## BaYFe4O7 (space group C2)
r²SCAN+U results
E(VB) − E(VB−1) in the spin channel of the valence-band maximum: 0.13 eV

## TlFeMo2O8 (space group P-3m1)
r²SCAN+U results
E(VB) − E(VB−1) in the spin channel of the valence-band maximum: 0.00 eV

## MnAlF5 (space group Immm)
r²SCAN+U results
E(VB) − E(VB−1) in the spin channel of the valence-band maximum: 0.64 eV

## SrVSiO5 (space group C2/c)
r²SCAN+U results
E(VB) − E(VB−1) in the spin channel of the valence-band maximum: 0.05 eV